Within AM05, BaSrAl<sub>4</sub>O<sub>8</sub> (barium strontium aluminum oxide) (space group No. 1) is found to have an E<sub>f</sub> of -3.00 eV per atom.